First-principles data

HSE06 run on BaLu2O4 [Pnma], Ce on Lu's site, site 4c at 0.07 0.25 0.39 (remark: further charges may be stable) finished: zero-phonon energy for hole capture at a centre of charge 0 = 2.80 eV, structural relaxation energy after a defect of charge 0 captures a hole = 1.13 eV, mean phonon energy ħω for hole capture at q = 0 = 63 meV, lower limit on the Huang–Rhys factor for hole capture by a center of charge 0 = 17.9, classical barrier for nonradiative hole capture in charge state 0 = 0.62 eV, E_em (radiative h⁺ capture, initial charge 0) = 1.67 eV
r2SCAN run on orthorhombic Al3MnSc4 [Pmmm] finished: incompressibility = 77 GPa
r2SCAN+rVV10 run on monoclinic VTi2Na3Te6 [C2/m] finished: Bader volume averaged over Na sites = 9.9 Å³, Bader volume averaged over Ti sites = 11.7 Å³, Bader volume averaged over V sites = 12.9 Å³, Bader volume averaged over Te sites = 41.6 Å³
r2SCAN+rVV10 and r2SCAN run on tetragonal MgKSb [P4/nmm] finished: strongest infrared line wavenumber = 197 cm⁻¹, intensity of the strongest IR band = 422 km/mol, total IR intensity = 581 km/mol, highest infrared-active longitudinal optical mode frequency = 274 cm⁻¹
r2SCAN+rVV10 run on R-3m Bi2Se3(0001) on P-6m2 InSe(0001) finished: interfacial work of separation = 0.27 J m-2, shortest nearest-neighbour distance across the interface = 3.75 Å, interfacial dipole = -0.03 eV
r2SCAN run on monoclinic In3Rh2Mg2 [C2/m] finished: occupation n_4d per Rh atom = 8.7, DOS-weighted average of E − E_F over occupied Rh 4d states = -2.13 eV, occupation n_5s per In atom = 1.2, DOS-weighted average of E − E_F over occupied In 5s states = -5.94 eV, occupation n_5p per In atom = 2.3, DOS-weighted average of E − E_F over occupied In 5p states = -3.17 eV
r2SCAN run on tetragonal Ga4Ir3MgY2 [P-4m2] finished: occupation n_4d per Y atom = 1.9, DOS-weighted average of E − E_F over occupied Y 4d states = -2.78 eV, occupation n_5d per Ir atom = 8.2, DOS-weighted average of E − E_F over occupied Ir 5d states = -2.71 eV, occupation n_4s per Ga atom = 1.2, DOS-weighted average of E − E_F over occupied Ga 4s states = -7.16 eV
r2SCAN+rVV10 run on C6H12N2S2 [P21/c] finished: energy above the ground-state hull = 147 meV/atom, energy of cohesion = 4.20 eV atom⁻¹, D_calc = 1.50 g/cm3
r2SCAN with HSE06 band edges run on BiCdS2Br [C2/m], S vacancy, site 4i at 0.36 0 0.95 (remark: further charges may be stable) finished: ε(0/+2) − E_v = 1.64 eV, E_c − ε(0/+2) = 0.95 eV
r2SCAN run on double perovskite OsPr2LiO6, temp. 600 K finished: median MFP of heat-carrying phonons = 16 nm, v_median of heat-carrying phonons = 2.6 km/s, median lifetime of heat-carrying phonons = 4.7 ps
SevenNet-0 (machine-learned potential) run on orthorhombic VKHFCl2 [Pmmm] (remark: without LO-TO splitting) finished: highest-frequency Γ mode without LO–TO splitting = 1846 cm⁻¹
r2SCAN run on monoclinic AlCo2Mg3La2 [Cm] finished: occupation n_5d per La atom = 2.8, DOS-weighted average of E − E_F over occupied La 5d states = -1.93 eV, occupation n_4f per La atom = 0.3, DOS-weighted average of E − E_F over occupied La 4f states = -1.28 eV, occupation n_3d per Co atom = 8.1, DOS-weighted average of E − E_F over occupied Co 3d states = -1.42 eV
r2SCAN run on hexagonal calcium sulfate (CaSO4) [P6222], temp. 600 K finished: lattice contribution to the thermal conductivity along a within one grain of size 100 nm = 1.2 W/m-K, b-axis lattice thermal conductivity of a single 100 nm grain = 1.2 W/m-K
r2SCAN shifted to the HSE06 gap + spin-orbit coupling run on Tl2BiCuCl6 [I4mm] finished: calculated offset of the absorption onset above the band gap = 0.45 eV, absorption threshold for vertical transitions at α = 10 μm⁻¹ = 2.34 eV, absorption coefficient at 589 nm from direct transitions = 0.00 per μm, η_max of an ideal 0.5 μm thick solar cell (direct transitions only) = 14.4 %
r2SCAN run on orthorhombic Cr2TeSe2 [Immm] finished: Bader volume averaged over Cr sites = 11.4 Å³, Bader volume averaged over Te sites = 38.3 Å³, Bader volume averaged over Se sites = 27.4 Å³
PBEsol run on half-Heusler CoVGe finished: wavenumber of the lowest-lying optical phonon at the Brillouin zone centre (negative if imaginary) = 257.0 cm⁻¹, birefringence (n_e − n_o) = 0.000
PET-OMat-S (machine-learned potential) run on tetragonal AgNiRhMo [P4mm] finished: average volume per atom = 14.4 Å3/atom
PBEsol run on rhombohedral Zn2PdBa [R-3m] finished: wavenumber of the lowest-lying optical phonon at the Brillouin zone centre (negative if imaginary) = 52.74 cm⁻¹
r2SCAN run on HfCu4Ag [F-43m], (211) surface finished: surface formation energy = 1.92 J m-2
r2SCAN run on orthorhombic Ga8Au2Co3 [Cmmm] finished: DOS at the Fermi level = 0.34 per eV per atom
r2SCAN run on orthorhombic Sc3SiS2 [Cmcm] finished: average volume per atom = 17.8 Å3/atom
HSE06 run on monoclinic TcReLaKO6 [C2/m] finished: average volume per atom = 12.4 Å3/atom
r2SCAN run on Ba2ZnIn7 [P-4m2] finished: unsigned quadrupole coupling constant (QCC) of Zn = 10.5 MHz, highest pure quadrupole resonance frequency of zinc = 3.15 MHz
r2SCAN run on hexagonal nickel(II) sulfide finished: energy above the ground-state hull = 0.0 meV/atom, energy of cohesion = 4.29 eV atom⁻¹, D_calc = 5.37 g/cm3 [experiment: density 5.5 g/cm³ (NiAs type); NiS (millerite, R3m): cohesive energy 4.12 eV per atom]
r2SCAN + spin-orbit coupling run on MgCdZn2Te4 [I-42m], electrons finished: thermoelectric power (TEP) at 300 K with doping of 1e+18 per cubic centimetre = -242 μV/K, thermoelectric power (TEP) at 300 K with doping of 1e+19 per cubic centimetre = -87 μV/K, thermoelectric power (TEP) at 300 K with doping of 1e+20 per cubic centimetre = -47 μV/K
r2SCAN run on orthorhombic NiTbSi2 [Cmcm] finished: Bader volume averaged over Tb sites = 16.1 Å³, Bader volume averaged over Ni sites = 14.7 Å³, Bader volume averaged over Si sites = 16.9 Å³
r2SCAN run on trigonal MgCsSbBr6 [P312], under 6 GPa pressure finished: wavenumber of the lowest-lying optical phonon at the Brillouin zone centre (negative if imaginary) = -46.46 cm⁻¹, mean electronic dielectric constant ε_∞ = 4.021, isotropically averaged refractive index n(λ → ∞) = 2.005, birefringence (n_e − n_o) = -0.072
r2SCAN run on ZrFeZn2 [Cmcm] finished: minimum Zn–Zn interatomic distance = 2.43 Å, minimum iron–zinc bond distance d_min = 2.50 Å, minimum zirconium–iron bond distance d_min = 2.78 Å
r2SCAN run on triclinic CaBaH4 (100) surface [P-1] finished: surface formation energy = 0.35 J m-2
r2SCAN run on tetragonal Pa2SrCs2O7 [I4/mmm] finished: electron effective mass in the ab plane = 21 m_0, electron effective mass along the c axis = 47 m_0
r2SCAN run on tetragonal HfY4N5 [I4] finished: D_calc = 7.22 g/cm3, E_compound − E_competing phases = 12 meV/atom, energy of cohesion = 6.65 eV atom⁻¹, total DOS at the Fermi energy = 0.14 per eV per atom
r2SCAN+rVV10 run on monoclinic Bi4In2CaBa2 [C2/m] finished: spectral reflectance R(λ) at 450 nm = 48 %, spectral reflectance R(λ) at 550 nm = 43 %, spectral reflectance R(λ) at 633 nm = 43 %, spectral reflectance R(λ) at 650 nm = 43 %